Computed values

Compound; Functional; Remark; Clamped-ion inverse interface capacitance [m²/F]; Frozen-ion interfacial contribution to the equivalent oxide thickness [Å]
R-3c LaAlO3(01-12)/Fm-3m Ni(100) interface; r2SCAN+rVV10; "an idealized interface; this method failed its lab check"; 2.3; 0.8